Q: What does r2SCAN+U+rVV10 give for Cs2CoPdO4 in C2/m, No. 12?
A: The average electron effective mass is 12.00 mₑ.

Task: estimate the DFT-PBEsol result for Pb2Ti4O9F2 in C2/m, No. 12 (ε_biax = +2% in the (010) plane).
Answer: average electron effective mass 1.52 mₑ

Q: What does DFT (r2SCAN) give for Sr2VN3 in C2/c?
A: The average electron effective mass is 0.89 mₑ.

Q: What does DFT-PBEsol give for LuScTi2O7 in C2, No. 5 (remark: doubtful)?
A: The average electron effective mass is 3.56 mₑ.

Task: estimate the DFT (r2SCAN) result for Na3As in P63cm, No. 185.
Answer: average electron effective mass 0.11 mₑ

Task: estimate the SCAN result for KBe2BO3Cl2 in R32, No. 155.
Answer: average electron effective mass 0.49 mₑ

Q: What does r2SCAN+rVV10 give for Na2MgZrTe4 in P2/m, No. 10?
A: The average electron effective mass is 0.41 mₑ.

Q: What does r2SCAN+U give for AgCoScCl6 in P-31c, No. 163?
A: The average electron effective mass is 44.00 mₑ.